| crystal | symmetry | functional | result |
|---|---|---|---|
| Cs₂Ba₂C₃O₉ | I2₁3 | r2SCAN shifted to the HSE06 gap | direct-transition absorption onset at α = 10 × 10⁴ cm⁻¹ 7.59 eV; α_dir(589 nm) 0.00 per μm; ideal PCE at 0.5 μm absorber thickness (direct transitions only) 0.0 % |
| ZnAgKCl₅ | C2/c | r2SCAN+rVV10 shifted to the HSE06 gap | direct-transition absorption onset at α = 10 × 10⁴ cm⁻¹ 1.27 eV; ideal PCE at 0.5 μm absorber thickness (direct transitions only) 28.5 % |
| CoLi₄F₇ | Imm2 | r2SCAN+U shifted to the HSE06 gap | direct-transition absorption onset at α = 10 × 10⁴ cm⁻¹ 5.07 eV; α_dir(589 nm) 0.00 per μm; ideal PCE at 0.5 μm absorber thickness (direct transitions only) 0.0 % |
| Al₃LuPb₂O₈ | Pn3̄m | r2SCAN shifted to the HSE06 gap with spin–orbit coupling | direct-transition absorption onset at α = 10 × 10⁴ cm⁻¹ 4.67 eV; α_dir(589 nm) 0.00 per μm; ideal PCE at 0.5 μm absorber thickness (direct transitions only) 0.0 % |